Calculated properties

formula & space group & case & method & frequency at which the normalised accumulated lattice thermal conductivity for 100 nm crystallites reaches 50% [cm-1] & frequency at which the normalised accumulated lattice thermal conductivity for 100 nm crystallites reaches 90% [cm-1] \\
\hline
BaB2Se4 & Cc & at 600 K & r2SCAN+rVV10 & 39 & 215 \\
CaTaSbO6 & P-31c & at 600 kelvin & r²SCAN & 73 & 218 \\